Calculated properties

| compound | symmetry | observed | functional | remark | E_f [eV atom⁻¹] |
|---|---|---|---|---|---|
| CsNbF6 | R-3 | - | r2SCAN+rVV10 | - | -3.46 |
| PbInF₇ | P2₁, No. 4 | - | r2SCAN+rVV10 | - | -2.40 |
| GaScAl₂N₄ | R3̄m, No. 166 | - | DFT (PBE) | doubtful: it includes the strain energy of another functional's geometry | -1.21 |
| YCuSi | P-6m2 | - | r2SCAN meta-GGA | - | -0.71 |
| BaI2 | Fm-3m | BaI2 (Pnma): formation enthalpy = -602 kJ/mol (298 K) | r2SCAN+rVV10 | - | -2.06 |
| HfNbC₂ | P4/mmm, No. 123 | - | DFT (PBE) | - | -0.81 |
| BaAl2TeSe3 | C2 | - | HSEsol | - | -1.36 |
| InGa₂PSb₂ | I4̄m2, No. 119 | - | DFT (PBEsol) | - | -0.10 |
| KBaF₃ | R3c, No. 161 | - | r2SCAN meta-GGA | - | -3.61 |
| In₂AlAs₃ | P3̄m1, No. 164 | - | DFT-LDA | - | -0.12 |
| InGaBN₃ | Imm2, No. 44 | - | DFT-LDA | - | -0.44 |
| SrZn₂Sb₂ | P3̄m1, No. 164 | - | PBE+D3(BJ) | doubtful: it includes the strain energy of another functional's geometry | -0.45 |
| Cs₂Pt₃Ge₄ | Ibam, No. 72 | - | r2SCAN+rVV10 | - | -0.42 |
| Sr2Rh3Ir | R-3m | - | r2SCAN meta-GGA | - | -0.30 |
| Cu₃Ga₄AsSe₆ | R3, No. 146 | - | r2SCAN meta-GGA | - | -0.56 |
| MoO₃·H₂O | P2₁, No. 4 | MoO3(H2O)1 (hexagonal): formation enthalpy = -1072 kJ/mol (298 K) | r2SCAN meta-GGA | - | -1.63 |